Task: estimate the r²SCAN+rVV10 result for Tl$_2$CdSnTe$_4$ (I$\bar{4}$2m).
Answer: isochoric heat capacity (50 K) 131.2 J/(mol K), isochoric heat capacity (100 K) 173.6 J/(mol K), isochoric heat capacity (200 K) 192.0 J/(mol K), isochoric heat capacity (298 K) 196.0 J/(mol K), isochoric heat capacity (600 K) 198.4 J/(mol K) and isochoric heat capacity (1000 K) 199.2 J/(mol K)